First-principles data

compound, space group, functional, result
NbFe₃B₂, P6/mmm, PBE, unit-cell volume 60.30 Å³; number of atoms in the cell 6
ZnSiAs2, P-42c, r2SCAN+rVV10, unit-cell volume (Z = 4) 339.7 Å³
ZnSiN2, P3m1, PET-OMAD-S+D3(BJ) (machine-learned potential), cell volume (Z = 1) 41.02 Å³
Sc₄CoPd₃, P4/mmm, r²SCAN, unit-cell volume (8 atoms) 138.6 Å³
Al₂TaNbO₈, P2, PBE, conventional cell volume (12 atoms) 123.3 Å³; volume per atom 10.28 Å³
PdNi, R3̄m, PET-OMat-S (machine-learned potential), unit cell volume (hexagonal axes) 79.53 Å³; number of atoms in the cell 6; volume per atom 13.26 Å³
Pu₃Ga, Pm3̄m, r²SCAN, cell volume V 98.16 Å³; number of formula units Z 1
BaInAlF₆, P312, r²SCAN, unit cell volume 164.8 Å³; number of formula units Z 1
OsRhAl₂, Fm3̄m, r²SCAN, unit cell volume (Z = 4) 213.0 Å³; volume per atom 13.31 Å³
Sr2SF2, P-3m1, optB86b-vdW, unit cell volume 102.7 Å³; number of formula units Z 1; volume per atom 20.54 Å³
SrCaIrAuIn4, P1, HSE06, unit cell volume (16 atoms) 385.3 Å³
cubic perovskite KMnF₃, Pm3̄m, r2SCAN+U, volume of the conventional unit cell (Z = 1) 73.90 Å³
FrRb₂TaO₄, I4̄2m, r²SCAN, cell volume V (Z = 2) 382.6 Å³
AgNbO₃, P4mm, vdW-DF3-opt2, conventional cell volume (Z = 1) 62.94 Å³
Mn₂AgAuCu₂Al₂, P4̄m2, PBEsol, volume of the conventional unit cell (Z = 1) 112.8 Å³
InB5P3Sb3, P3m1, LDA, volume of the unit cell 196.1 Å³; number of formula units Z 1